According to r²SCAN+U, KUGeO5 in C2/c has a distance to the convex hull of 5 meV per atom and a theoretical density of 5.61 g/cm3.
At the r²SCAN level, Ca5C4S in Cm shows a NN C–C separation of 1.27 Å, a closest Ca–C contact distance of 2.46 Å and a closest Ca–S contact distance of 2.75 Å.